DFT results

We ran r2SCAN on AlB2-type VB₂ and found that its plasma frequency is 6.2 eV, its root mean square electron velocity on the Fermi surface is 0.53 ×10⁶ m/s, its density of states at the Fermi level for both spins is 0.41 per eV per atom, its electron-phonon coupling strength is 0.32, its transport e-ph coupling strength (λtr) is 0.40 and its median phonon energy weighted by α_tr²F(ω)/ω is 36 meV.
When CoFeBi₂O₈ (space group #65) is calculated with SevenNet-l3i5 (machine-learned potential), the volume is 12.5 Å^3/atom.
When C₃H₁₂InN (space group #160) is calculated with HSE06+D3, the computed lowest direct band-gap energy E_dir is 6.188 eV.
When NaGaAs (space group #12) ((001)-plane biaxial strain: -1%) is calculated with HSE06, the first-shell As bond distance (max.) is 3.049 Å and the out-of-plane strain ε⊥ for the (001) orientation is 0.944 %.
We ran r2SCAN+rVV10 on amorphous Si77La23 oxynitride with 61% N (remark: a learned potential made the glass) and found that its mass density ρm is 3.879 g/cm3, its Young's modulus (Y) is 128.199 GPa, its mean number of nearest neighbours around a cation is 4.667, its average bond length d_avg is 2.014 Å and its energy of formation is -1.975 eV per atom.
We ran LDA on ZrTi₂N (space group #12) and found that its near-Fermi-level density of states (DOS, window half-width ≈ 0.4 eV) is 0.632 states/eV per atom.
When Zr₃RuIr₂Ga₃ (space group #189) is calculated with r2SCAN, the 4s orbital population per Ga atom (occupied states) is 1.1, the occupied Ga 4s band center relative to the Fermi level is -6.97 eV, the 4p orbital population per Ga atom (occupied states) is 2.3 and the occupied Ga 4p band center relative to the Fermi level is -3.00 eV.
When MgMnRu₄Ga₂ (space group #123) is calculated with r2SCAN, the C11 is 359 GPa, the C12 is 81.0 GPa, the C13 is 150 GPa, the C33 is 279 GPa, the C44 is 138 GPa and the C66 is 68.4 GPa.
When AlGeTe (space group #166) is calculated with r2SCAN+rVV10, the vertical distance between the top and bottom atoms of a layer is 8.25 Å, the monolayer strain on release from the crystal is 0.0 %, the center-to-center distance between adjacent layers in the bulk is 11.84 Å and the shortest interatomic distance between layers is 4.29 Å.
We ran r2SCAN on TiCr2In (space group P42/mmc) and found that its net magnetization is 0.00 μB per atom.
We ran r2SCAN on SrAs2O6 (space group P-31m) and found that its Sr RMS displacement per axis at 298 K is 0.082 Å, its As RMS displacement per axis at 298 K is 0.061 Å and its O RMS displacement per axis at 298 K is 0.077 Å.
We ran r2SCAN on Ti₃Ir₂CuGa₂Al (space group #38) and found that its maximum ρλ over the transport axes is 113 ×10⁻¹⁶ Ω m².
We ran r2SCAN on SrY₅Mg₆ (space group #71) (remark: metallic, and in good metals electrons carry most of the heat) and found that its Pugh ratio (K/G) is 1.71, its longitudinal sound velocity is 4.65 km/s, its S-wave velocity VS is 2.66 km/s, its average sound speed v_avg is 2.96 km/s, its Debye temperature is 287 K and its κ_min is 0.59 W m-1 K-1.
When CrMn₄Ga (space group #12) is calculated with r2SCAN, the 3d orbital population per Cr atom (occupied states) is 5.0, the occupied Cr 3d band center relative to the Fermi level is -2.67 eV, the 3d orbital population per Mn atom (occupied states) is 5.6, the occupied Mn 3d band center relative to the Fermi level is -3.54 eV, the 4s orbital population per Ga atom (occupied states) is 1.4 and the occupied Ga 4s band center relative to the Fermi level is -7.19 eV.
We ran r2SCAN+rVV10 on melt-quenched amorphous tin-germanium-tellurium-selenium (13 at.% Sn, 48 at.% Ge, 23 at.% Te and 16 at.% Se) (remark: a learned potential made the glass) and found that its dens. is 5.44 g/cm3.
When Ba₅P₂OS (space group #36) is calculated with r2SCAN and r2SCAN+rVV10 (remark: signs depend on the cell's orientation), the electro-optical coefficient r13 is 5.57 pm/V, the electro-optical coefficient r51 is 4.86 pm/V, the electro-optical coefficient r42 is -1.69 pm/V, the electro-optical coefficient r33 is 0.82 pm/V and the electro-optical coefficient r23 is -0.78 pm/V.
We ran r2SCAN on Mg₁₇Al₁₁Si (space group #8) and found that its Al 3p PDOS at EF (states/eV/Al atom) is 0.30 and its Si 3p PDOS at EF (states/eV/Si atom) is 0.30.
We ran r2SCAN on SnO(SeO₃) (space group #46) and found that its c-axis hole mass mh,c is 0.96 m_e, its hole mass along the a-axis is 2.7 m_e and its m*h,b is 17 m_e.
We ran r2SCAN+rVV10 on the (001) facet of Ba₂TiS₄ (space group #62) (Ba-terminated, with 2 S beneath) and found that its computed band gap at the surface is 2.40 eV.
We ran TASK on SrV₂O₅ (space group #59) and found that its net magnetization is 0.00 μB per atom.
When MgTaPt₂ (space group #123) is calculated with HSE03+SOC, the volume is 15.8 Å^3/atom.
When the tetragonal WB(001)/triclinic In₄Sn₃O₁₂(011̄) interface is calculated with r2SCAN+rVV10 (remark: this method failed a lab check: work of separation), the interfacial work of separation is 2.16 J/m².
When Na₃Tl₃MnBr₈ (space group #166) is calculated with r2SCAN+U+rVV10, the E_hull is 39 meV atom⁻¹, the mass per unit volume is 4.84 g/cm3 and the DFT+SOC formation energy is -1.286 eV per atom.
We ran r2SCAN on ScFe3 (space group R-3m) and found that its spontaneous magnetization is 1.28 T and its spin polarization of the density of states at the Fermi level is -34 %.